{"formula": "Sr3Ga3Ge2SbO14", "sg": "P321", "xc": "r2SCAN meta-GGA", "remark": "signs depend on the cell's orientation", "piezoelectric charge constant (d11) [pC/N]": -4.9, "piezoelectric charge constant (d14) [pC/N]": -0.7}
{"formula": "tetragonal AgCu2PS4", "sg": "I-42m", "xc": "r2SCAN meta-GGA", "remark": "signs depend on the cell's orientation", "piezoelectric charge constant (d14) [pC/N]": -11.8, "piezoelectric charge constant (d36) [pC/N]": -3.5}
{"formula": "γ-MnS", "xc": "r²SCAN and HSE06", "remark": "signs depend on the cell's orientation", "piezoelectric charge constant (d15) [pC/N]": -6.7, "piezoelectric charge constant (d31) [pC/N]": -3.5, "piezoelectric charge constant (d33) [pC/N]": 6.0}
{"formula": "monoclinic BaGaAlO4", "sg": "C2", "xc": "r2SCAN meta-GGA", "remark": "signs depend on the cell's orientation", "piezoelectric charge constant (d14) [pC/N]": -4.5, "piezoelectric charge constant (d16) [pC/N]": -15.3, "piezoelectric charge constant (d21) [pC/N]": 1.8, "piezoelectric charge constant (d22) [pC/N]": -10.2, "piezoelectric charge constant (d23) [pC/N]": 2.3, "piezoelectric charge constant (d25) [pC/N]": -7.0}
{"formula": "monoclinic Gd(NO3)(OH)2", "sg": "P21", "xc": "r²SCAN+rVV10 and HSE06", "remark": "signs depend on the cell's orientation", "piezoelectric charge constant (d34) [pC/N]": 6.1, "piezoelectric charge constant (d36) [pC/N]": -1.4}
{"formula": "Cs3B6H12Se4Br", "sg": "P63mc", "xc": "r2SCAN meta-GGA", "remark": "signs depend on the cell's orientation", "piezoelectric charge constant (d15) [pC/N]": -0.5, "piezoelectric charge constant (d31) [pC/N]": -1.4, "piezoelectric charge constant (d33) [pC/N]": 4.5}
{"formula": "Cu2FeSiSe4", "sg": "I-42m", "xc": "r²SCAN and PBEsol+U", "remark": "signs depend on the cell's orientation", "piezoelectric charge constant (d14) [pC/N]": 2.5, "piezoelectric charge constant (d36) [pC/N]": -1.9}
{"formula": "monoclinic Ag2Ga2TeS3", "sg": "C2", "xc": "r2SCAN meta-GGA", "remark": "signs depend on the cell's orientation", "piezoelectric charge constant (d14) [pC/N]": -5.8, "piezoelectric charge constant (d16) [pC/N]": -9.0, "piezoelectric charge constant (d21) [pC/N]": -6.6, "piezoelectric charge constant (d22) [pC/N]": -0.4, "piezoelectric charge constant (d23) [pC/N]": 5.2, "piezoelectric charge constant (d25) [pC/N]": 1.3}
{"formula": "chalcopyrite MgSnAs2", "xc": "r²SCAN+rVV10 and r²SCAN", "remark": "signs depend on the cell's orientation", "piezoelectric charge constant (d14) [pC/N]": 2.4, "piezoelectric charge constant (d36) [pC/N]": 1.6}
{"formula": "monoclinic CsLaP4O12", "sg": "P21", "xc": "r2SCAN meta-GGA", "remark": "signs depend on the cell's orientation", "piezoelectric charge constant (d14) [pC/N]": -1.3, "piezoelectric charge constant (d16) [pC/N]": -3.0, "piezoelectric charge constant (d21) [pC/N]": -0.9, "piezoelectric charge constant (d22) [pC/N]": -0.4, "piezoelectric charge constant (d23) [pC/N]": 1.0, "piezoelectric charge constant (d25) [pC/N]": 0.7}